DFT results

crystal & symmetry & system & functional & remark & result \\
\hline
B-tantala & - & molybdenum on the tantalum site, 12.5% Mo & HSE06 & - & calculated HOMO-LUMO gap 2.094 eV; total magnetization of the cell 1 μB; largest local magnetic moment (spin contribution) 0.836 μB \\
Li3VOF5 & P1 & - & HSE06 & - & calculated HOMO-LUMO gap 4.382 eV; largest local magnetic moment (spin contribution) 1.052 μB \\
C$_4$HfSiTi$_2$ & #156 & indium on the titanium site (site 1 of 2), 1 in 8 & HISS & - & calculated HOMO-LUMO gap 1.012 eV; total magnetization of the cell 1 μB; largest local magnetic moment (spin contribution) 0.455 μB \\
MgCr$_2$O$_4$ (magnesium chromite) & #63 & - & PBEsol & not the ground state & calculated HOMO-LUMO gap 0.189 eV \\
Cd$_3$Hg$_2$S$_4$Se & #22 & zinc on the cadmium site (site 2 of 2), 1 in 9 & rev-vdW-DF2 & - & calculated HOMO-LUMO gap 0.068 eV \\
Hg2Zn5Se7 & Imm2 & Cu substituting for Hg, 1 in 4 & HSE06 & - & calculated HOMO-LUMO gap 0.000 eV \\
Al3B5P5As3 & P3m1 & S substituting for P (site 1 of 5), 1 in 15 & PBEsol & - & calculated HOMO-LUMO gap 0.000 eV \\